DFT results

Crystal, Symmetry, Method, Result
langasite-type Ca3Ga3TaSi2O14, -, vdW-DF2, volume of the conventional unit cell (Z = 1) 304.1 Å³
ScAgS2, No. 160, GGA-PBE, "volume of the conventional unit cell (hexagonal axes, Z = 3) 253.4 Å³; volume per atom 21.12 Å³"
Co2Sn5, No. 15, r²SCAN, volume of the conventional unit cell 558.6 Å³; number of formula units Z 4
BiNbO4, No. 13, r²SCAN, volume of the conventional unit cell 158.8 Å³; number of formula units Z 2
Hf2Ti2C3N, R3m, LDA, volume of the conventional unit cell (hexagonal axes) 257.2 Å³; number of formula units Z 3
Ba4Zn4Sn18Ge, No. 217, r²SCAN, volume of the conventional unit cell 1646 Å³; number of formula units Z 2; volume per atom 30.48 Å³
CoPS3, No. 12, rev-vdW-DF2, volume of the conventional unit cell 348.8 Å³; number of atoms in the cell 20
K2HF, No. 123, GGA-PBEsol, volume of the conventional unit cell (4 atoms) 78.58 Å³
NaAsF6, No. 148, GGA-PBEsol, volume of the conventional unit cell (hexagonal axes) 347.0 Å³; number of atoms in the cell 24
LaSeCl, Pnma, GGA-PBEsol, volume of the conventional unit cell 291.5 Å³; number of formula units Z 4
Rb4Li2La3H11, No. 107, GGA-PBE, volume of the conventional unit cell 834.8 Å³; number of formula units Z 2
LaMgTl, P-62m, r²SCAN, volume of the conventional unit cell 257.8 Å³; number of atoms in the cell 9
Al5In3P6As2, No. 5, GFN1-xTB (tight binding), volume of the conventional unit cell 738.2 Å³; number of formula units Z 2
TiPdGe, No. 187, GGA-PBEsol, volume of the conventional unit cell 45.17 Å³; number of formula units Z 1
Sc2InAlO6, No. 146, SevenNet-l3i5 (machine-learned potential), volume of the conventional unit cell (hexagonal axes) 340.3 Å³; number of formula units Z 3; volume per atom 11.34 Å³
Ti5In4, No. 139, r²SCAN, volume of the conventional unit cell (Z = 2) 343.3 Å³; volume per atom 19.07 Å³
MgCo4In3, P4/mmm, HSE, volume of the conventional unit cell (8 atoms) 113.6 Å³
NH4I3, No. 160, r2SCAN+D4, "volume of the conventional unit cell (hexagonal axes, Z = 3) 513.8 Å³"
Ga5PAs4, R3m, GGA-PBEsol, "volume of the conventional unit cell (hexagonal axes, 30 atoms) 664.2 Å³"
TiCrRu5Ir, No. 38, optB88-vdW, volume of the conventional unit cell 223.9 Å³; number of formula units Z 2
CaTaO2N, No. 62, r²SCAN, volume of the conventional unit cell (Z = 4) 243.4 Å³; volume per atom 12.17 Å³
BaAlAgGe2, No. 119, PET-OMAD-S (machine-learned potential), volume of the conventional unit cell 219.4 Å³; number of atoms in the cell 10
Mg4IrCu, I422, r²SCAN, volume of the conventional unit cell 215.6 Å³; number of formula units Z 2
Sc2MgCu3, No. 164, r²SCAN, volume of the conventional unit cell (12 atoms) 196.2 Å³
BaCaSbI, No. 160, rev-vdW-DF2, "volume of the conventional unit cell (hexagonal axes, 12 atoms) 470.8 Å³"
SrTe3S6, No. 36, r2SCAN+rVV10, volume of the conventional unit cell (40 atoms) 1046 Å³
Sr2TiPbO6, P4/mmm, RPBE, volume of the conventional unit cell (Z = 1) 144.6 Å³
CoCuNiSn, No. 216, GGA-PBEsol, volume of the conventional unit cell (Z = 4) 205.0 Å³
CuPd2Sn, No. 225, r²SCAN, volume of the conventional unit cell (Z = 4) 246.2 Å³
Ca5Lu4Ge10, No. 65, r²SCAN, volume of the conventional unit cell (Z = 2) 859.2 Å³
Mg2Zr6N9, No. 12, r²SCAN, volume of the conventional unit cell 420.6 Å³; number of formula units Z 2
CdZnSe2, P-4m2, GGA-PBE, volume of the conventional unit cell 106.4 Å³; number of atoms in the cell 4; volume per atom 26.60 Å³